First-principles data

K2MnTe2 (Ibam) by r2SCAN → magnetic ordering temperature in the mean-field approximation 520 K, TCW -538 K, spin-wave bandwidth 54 meV, spin-wave velocity along the fastest direction 28 km/s
Pb2Pd(SeO3)2Cl2 (P21/c) by r2SCAN (remark: without LO-TO splitting) → highest Γ-point phonon frequency 796 cm-1
C10H5Ag2N3O4 (Cc) by r²SCAN+rVV10 → energy above the hull (EAH) 222 meV per atom, crystal binding energy relative to isolated atoms 5.31 eV/atom, density 2.90 g/cm3
Fe14 Ga1 Mn1 (Cmmm), v_Fe[0] (site 3 of 6), 32-atom cell, from the pure elements by mBEEF (remark: doubtful: it includes the strain energy of another functional's geometry) → formation enthalpy 1.43 eV
Co1 In1 O6 Te1 (P312) by r²SCAN+U → magnitude of CQ(O) 7.68 MHz, O NQR frequency ν_NQR (highest line) 2.20 MHz
ordered Zr0.8Ti0.2Fe (P4/mmm) by r2SCAN → magnetization M 0.41 Bohr magnetons per atom
Nd2 O6 Rh1 Sc1 (P21/c) by r2SCAN → Rh–O nearest-neighbor distance 2.05 angstrom, Sc–O nearest-neighbor distance 2.07 angstrom, Nd–O nearest-neighbor distance 2.35 angstrom
Gd1 O4 Sr1 (Cm) by HSE06 (remark: doubtful: the cells may be in different spin or electronic states, so their differences needn't come from the stated change) → softest optical mode frequency at q = 0 (negative if unstable) 95.85 cm-1
In3 N1 Sb2 (I-4m2) by r2SCAN → softest optical mode frequency at q = 0 (negative if unstable) 28.56 cm-1
praseodymium oxide bromide (P4/nmm), F_O by r²SCAN+rVV10 with HSE06 band edges (remark: further charges may be stable) → unpaired-electron count n_unp at a net charge of +1 0.00, unpaired-electron count n_unp at a net charge of 0 1
C1 Ir1 Mg1 Mn1 Ru1 (Pmmm) by PBEsol+SOC (remark: not the ground state) → D(E) averaged from about 0.2 eV below to about 0.2 eV above EF 0.669 states/eV per atom, highest spin moment of any atom 2.770 μB, highest atom-resolved orbital moment mL in absolute value 0.092 μB
Ba1 Cu9 Sn4 (I4/mcm) by r2SCAN → density 8.37 g/cm3, E_compound − E_competing phases -3 meV per atom, crystal binding energy relative to isolated atoms 3.72 eV/atom, total DOS at the Fermi energy 0.18 per eV per atom
Cr1 Fe2 Zn1 (Cmmm) by r2SCAN → EFG tensor eigenvalue Vzz for Cr 0.34 ×10²¹ V/m², Cr quadrupolar asymmetry parameter ηQ 0.61, magnitude of CQ(Cr) 1.24 MHz, Cr NQR frequency ν_NQR (highest line) 0.656 MHz, EFG tensor eigenvalue Vzz for Fe 3.88 ×10²¹ V/m², Fe quadrupolar asymmetry parameter ηQ 0.12
Al1 B1 In1 P3 (Cm), +2.4% uniaxial strain along [010] by PBEsol+D3 → calculated bandgap 0.47 eV
CoIr2 (P-3m1) by r2SCAN → imaginary part of the interband dielectric function at 0.5 eV 157, imaginary part of the interband dielectric function at 0.75 eV 125, imaginary part of the interband dielectric function at 1 eV 78, imaginary part of the interband dielectric function at 1.25 eV 58, imaginary part of the interband dielectric function at 1.5 eV 52, imaginary part of the interband dielectric function at 2 eV 27
P31c Si3N4(10-10) on P213 FeSi(110) by r²SCAN+rVV10 with HSE06 band edges → valence band discontinuity ΔEv (positive if higher in Si3N4) -1.40 eV, conduction band discontinuity ΔEc (positive if higher in Si3N4) 3.29 eV
Mg1 N2 Ta1 (P4/mmm) by rMS-RPBEl → D(E) averaged from about 0.2 eV below to about 0.2 eV above EF 0.178 states/eV per atom, Fermi velocity averaged over the Fermi surface 9.501 10⁵ m/s
Bi2 I1 Te1 (R-3m) by HSE06 with spin–orbit coupling → undoped Seebeck coefficient at 300 K in the density-of-states scattering model -66 uV/K, undoped Seebeck coefficient at 600 K in the density-of-states scattering model -34 uV/K, undoped Seebeck coefficient at 900 K in the density-of-states scattering model -12 uV/K
Nd2 Ni12 P7 (P-6) by r2SCAN → real part of the dielectric function at 633 nm -0.51, Im(ε) at 633 nm 15
LaBO3 (101) on top of BeS (110) by r²SCAN+rVV10 with HSE06 band edges → valence band discontinuity ΔEv (positive if higher in LaBO3) -0.754 eV, conduction band discontinuity ΔEc (positive if higher in LaBO3) 1.90 eV
Ca2YAg (P4mm) by HSE06 (remark: doubtful: it includes the strain energy of another functional's geometry) → ΔHf -0.11 eV/atom
Sb2Te3 (C2/m) by HSE06 → calculated direct gap Eg^dir 0.78 eV, calculated Eg^SOC 0.42 eV, calculated min. direct gap (incl. SOC) 0.57 eV [experimental value: Sb2Te3 (phase not stated): band gap = 0.3 eV (thermal gap, slowly crystallized samples; zero gap also reported)]
eta2-AlCu by r²SCAN+SOC → D(E) averaged from about 0.4 eV below to about 0.4 eV above EF 0.201 states/eV per atom
Mg1 Si5 (P4/nmm) by r2SCAN → ΔHf 0.31 eV/atom